Simulation summary

## LiIrS2 (R-3m)
r²SCAN results
volume of the unit cell (hexagonal axes): 192.7 Å³
number of atoms in the cell: 12
volume per atom: 16.06 Å³

## Cu₂Sn₂O₅ (Pc, no. 7)
r2SCAN+rVV10 results
unit cell volume: 866.2 Å³
number of atoms in the cell: 72

## InGaSbAs (Pm, no. 6)
PET-MAD-S 1.6 (machine-learned potential) results
conventional cell volume: 458.9 Å³
number of formula units Z: 4
volume per atom: 28.68 Å³

## Ba₂Au₂In (Immm, no. 71)
OFR2 results
cell volume: 296.5 Å³
number of atoms in the cell: 10

## CsBeBN₂ (Cm, no. 8)
r2SCAN+rVV10 results
unit cell volume: 572.4 Å³
number of formula units Z: 8

## AgAu₆ (P4/mmm, no. 123)
r²SCAN results
cell volume V: 131.7 Å³
number of atoms in the cell: 7
volume per atom: 18.81 Å³

## AlInSe₂ (P4/mmm, no. 123)
SOGGA results
cell volume: 87.84 Å³
number of formula units Z: 1

## ScAu₃ (Pmmn, no. 59)
r²SCAN results
unit-cell volume (Z = 2): 143.5 Å³
volume per atom: 17.94 Å³

## Ag₃In₃BiSb (Pm, no. 6)
PET-MAD-S 1.6 (machine-learned potential) results
unit cell volume (Z = 1): 196.7 Å³
volume per atom: 24.58 Å³

## wurtzite ZnS
PET-OMat-S (machine-learned potential) results
unit cell volume: 80.90 Å³
number of formula units Z: 2
volume per atom: 20.23 Å³

## ScRh₃ (Pm-3m, no. 221)
r2SCAN+rVV10 results
unit-cell volume (4 atoms): 58.52 Å³

## Zn₂SSe (C2, no. 5)
PBE+D3 results
unit-cell volume: 169.5 Å³
number of formula units Z: 2